Computed values

Calculations on Ba2AsBr (space group R-3m) with PBE yield a total magnetic moment of 0.00 μB per formula unit.
Calculations on CeTiO4 (space group I41/amd) with r2SCAN+rVV10 yield a total magnetic moment per formula unit of 0.00 μB.
With r2SCAN, we obtain for NbTiCa2O6 (space group #146) (remark: the magnetic order is undecided) a total spin moment of 1.0 μB per formula unit.
With r2SCAN, we obtain for ReSr2CsO6 (space group #85) a total spin moment of 0.00 μB per formula unit.
Calculations on NdNiGa (space group Pnma) with PBE (remark: 4f moments left out) yield a total spin moment of 0.00 μB per formula unit.
Calculations on GaHf2Si (space group #38) with r2SCAN yield a total magnetic moment of 0.00 μB per formula unit.
Calculations on CuGeO3 (space group R-3) with r2SCAN+U yield a total spin moment per formula unit of 0.00 μB.
Calculations on InRb3O3 (space group #176) with r2SCAN+rVV10 yield a M_tot of 0.00 μB per formula unit.